Simulation summary

At the r2SCAN level, a neutral Ba vacancy in BaErAgS3 (C2/m) (Ba-rich) shows a defect formation energy (no ionic relaxation) of 6.92 eV and a change in net magnetisation with 4f moments omitted of 0.0 μ_B.
According to r2SCAN, Mg4RhAgAu2 (R-3m) has a formation energy of -0.5 eV atom⁻¹.
When BaN2 (C2/c) is measured, the formation enthalpy is -41 kcal/mol (298 K). According to r2SCAN, BaN2 (C2/c) has a formation energy of -0.7 eV atom⁻¹.
According to r2SCAN, Y4PdPt3 (Pm) has a maximum ρλ over the transport axes of 24.6 ×10⁻¹⁶ Ω m².
At the r2SCAN+rVV10 level, Pt3AuBi8 (R-3) shows a real relative permittivity (n² − k²) at 633 nm of -3.1 and an imaginary dielectric function ε_2(633 nm) of 33.
At the r2SCAN level, Ag2MgGeS4 (Pmn21) shows an average second-order on-site IFC of Ag atoms of 47 N/m, an average second-order on-site IFC of Mg atoms of 99 N/m, an average second-order on-site IFC of Ge atoms of 250 N/m and an average second-order on-site IFC of S atoms of 138 N/m.
At the r2SCAN+rVV10 level, D1a WNi4 shows a formation energy of -0.1 eV atom⁻¹.
According to r2SCAN, YAu3 (Fm-3m) has a nearest-neighbour spacing d(Au–Au) of 2.96 angstrom and a first-neighbor distance r(Y–Au) of 2.96 angstrom.